DFT results

| formula | symmetry | method | remark | result |
|---|---|---|---|---|
| γ-CuI | F-43m | r2SCAN+rVV10 | - | unit-cell volume 213.9 Å³; number of atoms in the cell 8 |
| SnMg3STe3 | Cm, #8 | DFT-PBEsol | - | unit-cell volume (Z = 2) 400.7 Å³; volume per atom 25.04 Å³ |
| PtGe3P2 | P1, #1 | DFT-r2SCAN | - | unit-cell volume 222.8 Å³; number of atoms in the cell 12 |
| SnGeC14 | P-42m, #111 | GFN1-xTB (tight binding) | - | unit-cell volume 116.9 Å³; number of atoms in the cell 16 |
| WMoCuYO8 | P1, #1 | vdW-DF | - | unit-cell volume 161.9 Å³; number of formula units Z 1 |
| Sr2P2O5 | Immm, #71 | DFT-PBEsol | - | unit-cell volume (Z = 2) 348.8 Å³ |
| Ti3C2Ta | P63/mmc | DFT-HSE06 | - | unit-cell volume (Z = 2) 154.2 Å³; volume per atom 12.85 Å³ |
| TiMoS2Se2 | P3m1 | GFN1-xTB (tight binding) | doubtful: it relaxed to a cell whose proportions differ from the given one's by over 8% | unit-cell volume 223.2 Å³; number of atoms in the cell 12; volume per atom 18.60 Å³ |
| AgPdTi2 | Fm-3m, #225 | DFT-r2SCAN | - | unit-cell volume 266.7 Å³; number of atoms in the cell 16; volume per atom 16.67 Å³ |
| Se (elemental selenium) | Pm-3m, #221 | BLYP | - | unit-cell volume (1 atom) 24.64 Å³ |
| ZnMgSr2N | P4/mmm, #123 | DFT (LDA) | - | unit-cell volume 112.2 Å³; number of formula units Z 1 |
| CrNa4F6 | P4/mmm, #123 | r2SCAN+U | - | unit-cell volume 183.7 Å³; number of formula units Z 1 |